DFT results

## Ti2InAl (space group I-4m2, tetragonal)
mBEEF results
volume: 18 Å³/atom